Compound; Symmetry; Method; ⟨V_Bader⟩(Na) [Å^3]; ⟨V_Bader⟩(Be) [Å^3]; ⟨V_Bader⟩(N) [Å^3]; ⟨V_Bader⟩(H) [Å^3]
orthorhombic Na4Be(NH2)6; Fdd2; r2SCAN meta-GGA; 8.8; 1.5; 18.8; 5.0